crystal & space group & case & method & remark & result & lab value \\
\hline
NaTlGeO$_{4}$ & Pnma, No. 62 & - & DFT (r2SCAN) & - & E above hull 0.0 meV/atom; cohesive energy 4.16 eV/atom; density 6.35 g/cm^3; ΔE$_{f}$ with SOC -1.516 eV/atom & - \\
ZrGaSi2 & I4/mmm & - & hybrid DFT (HSE06) & - & theoretical band gap E$_{g}$ 0.00 eV & - \\
ZnSnAs$_{2}$ & R3m, No. 160 & - & hybrid DFT (HSE06) & - & theoretical energy gap including spin-orbit interaction 0.00 eV & ZnSnAs2 (chalcopyrite, I-42d): band gap 0.73 eV (at Γ) \\
AlV$_{2}$O$_{4}$ & I4$_{1}$/amd, No. 141 & - & r2SCAN+U & - & maximal altermagnetic spin-splitting energy 0.32 eV; mean altermagnetic band splitting 0.068 eV & - \\
Sc5AsP4 & I4/m & - & DFT (r2SCAN) & - & scandium 3d density of states at the Fermi energy per eV per scandium atom 0.12; arsenic 4s density of states at the Fermi energy per eV per arsenic atom 0.00; arsenic 4p density of states at the Fermi energy per eV per arsenic atom 0.089; phosphorus 3p density of states at the Fermi energy per eV per phosphorus atom 0.075 & - \\
ordered Na$_{0.75}$Li$_{0.25}$I & Cmmm, No. 65 & - & r2SCAN+rVV10 & - & ΔH$_{f}$ -1.44 eV/atom & - \\
LiAgAl2Se4 & I-4 & - & DFT (r2SCAN) & - & bulk modulus B$_{0}$ 48 GPa & - \\
WNi$_{5}$Ir$_{6}$ & Immm, No. 71 & - & DFT (r2SCAN) & - & W 5d orbital occupancy per atom 4.9; band center ε_5d − E$_{F}$ of occupied W states -4.02 eV; Ni 3d orbital occupancy per atom 8.7; band center ε_3d − E$_{F}$ of occupied Ni states -2.20 eV; Ir 5d orbital occupancy per atom 7.9; band center ε_5d − E$_{F}$ of occupied Ir states -3.60 eV & - \\
FrCr$_{5}$Te$_{8}$ & C2/m, No. 12 & - & r2SCAN+rVV10 & - & product of resistivity and electron mean free path along the least favourable axis 240 ×10⁻¹⁶ Ω m²; current spin polarisation P 97 % & - \\
BiO$_{2}$ & C2/c, No. 15 & - & r2SCAN+rVV10 & - & bulk modulus B$_{0}$ 93 GPa & - \\
Ba3Au3Ag2 & Cmcm & - & SG4 & doubtful: it includes the strain energy of another functional's geometry & ΔH$_{f}$ -0.46 eV/atom & - \\
Rh$_{5}$Ir & C2/m, No. 12 & - & DFT (r2SCAN) & - & elastic tensor component C$_{44}$ 211 GPa; elastic tensor component C$_{55}$ 159 GPa; elastic tensor component C$_{66}$ 211 GPa; elastic tensor component C$_{15}$ 36.0 GPa; elastic tensor component C$_{25}$ -0.6 GPa; elastic tensor component C$_{35}$ -37.7 GPa & - \\
CSi$_{7}$ & P$\bar{4}$m2, No. 115 & $\mathrm{B_{Si}}$ (site 2 of 4), 1-in-28 replacement & DFT (r2SCAN) & - & DOS within ~0.4 eV of E$_{F}$ 0.119 states/eV per atom & - \\
ZnMnO$_{2}$ & P3m1, No. 156 & - & r2SCAN+U & - & bulk modulus B$_{0}$ 131 GPa & - \\
alpha-GeS & - & - & r2SCAN+rVV10 & - & ΔH$_{f}$ -0.28 eV/atom & formation enthalpy -69 kJ/mol (orthorhombic) \\
ZrNb(PO4)3 & R3c & at 300 K & DFT (r2SCAN) & - & percentage ratio of third-order to harmonic forces under classical thermal sampling 13 & - \\
MgSO$_{4}$ & Pnma, No. 62 & $\mathrm{C_{O}}$, 8d site (0.12, 0.07, 0.34), growth conditions most favorable to the defect & r2SCAN with HSE06 band edges & - & formation energy E$_{f}$ of the defect with charge +2 for a Fermi level at the top of the valence band -0.26 eV; formation energy E$_{f}$ of the defect with charge +1 for a Fermi level at the top of the valence band 2.25 eV; formation energy E$_{f}$ of the defect with charge 0 for a Fermi level at the top of the valence band 5.73 eV; formation energy E$_{f}$ of the defect with charge -1 for a Fermi level at the top of the valence band 9.95 eV; formation energy E$_{f}$ of the defect with charge -2 for a Fermi level at the top of the valence band 15.40 eV & - \\
TlAlPAs & P-4m2 & - & DFT (r2SCAN) & - & average electron effective mass 0.06 m_e & - \\
Gd$_{3}$NiSi$_{2}$ & Pnma, No. 62 & - & DFT (r2SCAN) & - & electronic density of states at the Fermi level N(E$_{F}$) 0.45 per eV per atom & - \\
Ag$_{2}$HgSiSe$_{4}$ & I$\bar{4}$2m, No. 121 & - & DFT-PBEsol & - & volume 25.1 Å³/atom & - \\
FeClF & P4$_{2}$/mmc, No. 131 & - & r2SCAN+U & - & Néel transition temperature 41 K; mean-field transition temperature T$_{MF}$ 106 K; Θ$_{CW}$ -113 K; width of the magnon spectrum 15 meV; spin-wave velocity along the fastest direction 6.8 km s⁻¹ & - \\
C$_{15}$H$_{10}$F$_{3}$N$_{5}$O$_{2}$ & P$\bar{1}$, No. 2 & - & r2SCAN+rVV10 & - & electron density-of-states effective mass 4.3 m_e; CB effective density of states at 300 K 2.2e+20 per cm³; energy offset of the second conduction band from the first 0.11 eV; hole effective mass m$_{p}$* 6.3 m_e; density-of-states mass m$_{d}$* for holes 6.9 m_e; N$_{v}$ at 300 K 4.5e+20 per cm³ & - \\
Ca$_{2}$RuRhGe$_{2}$ & P$\bar{4}$m2, No. 115 & - & DFT (r2SCAN) & - & wavelength of the reflectance dip 430 nm; reflectance at the dip 38 % & - \\
β-Si$_{3}$N$_{4}$ & - & $\mathrm{Mg_{Si}}$–$\mathrm{V_{N}}$ pair & hybrid DFT (HSE06) & - & metastable (+/0) donor level above the valence band 1.66 eV; metastable (+/0) donor level below the conduction band 4.12 eV; metastable (0/-) acceptor level above the valence band 0.96 eV; metastable (0/-) acceptor level below the conduction band 4.82 eV & - \\